Zr2Si (P-62m); r²SCAN; unscreened Drude plasma energy: 2.76 eV; smallest eigenvalue of the unscreened plasma frequency tensor: 1.89 eV; lowest plasmon frequency: 17.26 eV; −Re(ε)/Im(ε) at a wavelength of 633 nm: 0.25; solar-weighted absorptance of an optically thick sample: 45 %; daylight transmission at 10 nm thickness: 30 %
tetragonal Ca2Ir4AlGe3 (P-4m2, No. 115); r²SCAN; total DOS at the Fermi energy calculated with SOC: 0.40 per eV per atom
triclinic CuTi3Sn2(PO4)6 (P1, No. 1); r2SCAN+U; E_VBM − E_VBM(opposite spin): 0.18 eV; opposite-spin conduction band edge above the CBM: 0.62 eV
trigonal BaSrIn4O8 (P-31m, No. 162); r²SCAN; calculated lowest direct bandgap: 1.703 eV